Simulation summary

- MnTiV2O6 (P1): r2SCAN+U and HSE06 (remark: signs depend on the cell's orientation) piezoelectric strain coefficient (d21) -1.4 pC/N, piezoelectric strain coefficient (d22) -0.7 pC/N, piezoelectric strain coefficient (d23) 0.2 pC/N, piezoelectric strain coefficient (d24) -21.2 pC/N, piezoelectric strain coefficient (d25) -12.5 pC/N, piezoelectric strain coefficient (d26) -6.3 pC/N